formula  symmetry  system  functional  remark  result
orthorhombic SiS2  Ibam, #72  vacancy on the sulfur sublattice (V_S)  r2SCAN+rVV10 with HSE06 band edges  further charges may be stable  photoluminescence linewidth at 300 K for recombination of a valence-band hole with the defect in charge state -1 0.49 eV
NaNi4(CO3)3(OH)3·3H2O  P63  -  r2SCAN+U+rVV10  -  Vzz(Na) -0.47 ×10²¹ V/m²; ηQ(Na) 0.00; Na quadrupolar coupling magnitude 1.19 MHz; highest pure quadrupole resonance frequency of sodium 0.595 MHz; Vzz(C) 2.79 ×10²¹ V/m²; ηQ(C) 0.18
Cd4TeSe3  R3m  N on Te's site  HSE  -  trap level Et − Ev (0/-) 0.09 eV; trap depth Ec − Et (0/-) 0.83 eV
Sn2O3  C2/m  -1% biaxial strain in the (001) plane  rVV10  -  total energy per atom referenced to zero strain 1.186 meV atom⁻¹; average in-plane stress (tensile positive) -1.196 GPa
LuAlO3  Imma, #74  substitutional indium impurity at the aluminum site (In_Al), 1 in 8  r²SCAN  -  calculated maximum gap around the Fermi energy 4.976 eV; calculated HOMO-LUMO gap 4.976 eV
K2AgInF6  R-3, #148  -  r2SCAN with spin–orbit coupling  -  r2SCAN Eg w/ SOC 2.45 eV
LiPbCeBr6  P-31c, #163  -  HSE  -  calculated minimum direct band gap 4.39 eV
SrGaAlTeSe3  Aem2, #39  on the lattice of SrInAlTeSe3  GGA-PBEsol  -  lowest Γ-point phonon frequency excluding acoustic modes (imaginary reported as negative) 43.67 cm-1; one-third of the trace of the high-frequency dielectric tensor 6.817; directionally averaged long-wavelength refractive index 2.611
Sr4Pt4Si  P4_2/n, #86  -  r²SCAN  -  N_4d(EF) of Sr in states/(eV·Sr atom) 0.33; N_5d(EF) of Pt in states/(eV·Pt atom) 0.20; N_3p(EF) of Si in states/(eV·Si atom) 0.55
RbIn2PuI6  R3, #146  -  r2SCAN+U  -  opposite-spin valence band edge below the VBM 0.06 eV; onset of opposite-spin states above the bottom of the conduction band 1.75 eV
Cs2ReCl5F  I4mm, #107  -  r2SCAN+rVV10  -  splitting between the top valence band and the next same-spin band 0.04 eV
tetragonal copper nitroprusside (CuFe(NO)(CN)5)  -  -  r²SCAN  -  magnetization M 0.00 μB/atom